compound & space group & functional & ΔE_hull [meV per atom] & energy of cohesion [eV/atom] & density of states at the Fermi level [per eV per atom] & unrenormalised electronic heat capacity coefficient [mJ/(mol K²)] & volumetric mass density [g/cm^3] \\
\hline
Ag3Cu2Se4 & P-1 & DFT-r2SCAN & 84 & 3.02 & 0.59 & 12.51 & 6.47 \\
Cu₂C₂N₃H₂Cl₂ & Imma & DFT-r2SCAN & 150 & 4.26 & 0.06 & 1.4 & 3.05 \\
CaLa₂Al₉ & R3̄m & DFT-r2SCAN & 66 & 3.87 & 0.51 & 14.5 & 3.69 \\
YVB₄ & Pbam & DFT-r2SCAN & 0.0 & 6.36 & 0.18 & 2.46 & 5.07 \\